* NaFeO2 (space group P41212): DFT (r2SCAN) theoretical least direct gap 2.62 eV